DFT results

At the DFT-r2SCAN level, Y2CuIn8 (space group P4/mmm) shows a field gradient Vzz (Y) of -0.17 ×10²¹ V/m², a field gradient's asymmetry (Y) of 0.00, a field gradient Vzz (Cu) of 0.38 ×10²¹ V/m², a field gradient's asymmetry (Cu) of 0.00, a quadrupole coupling size (Cu) of 2.01 MHz and a highest NQR line (Cu) of 1.01 MHz. At the DFT-r2SCAN level, La₂NiPdAs₂ (space group P6̄m2) shows a field gradient Vzz (La) of -2.12 ×10²¹ V/m², a field gradient's asymmetry (La) of 0.00, a quadrupole coupling size (La) of 10.6 MHz, a highest NQR line (La) of 2.26 MHz, a field gradient Vzz (Ni) of 6.14 ×10²¹ V/m² and a field gradient's asymmetry (Ni) of 0.00.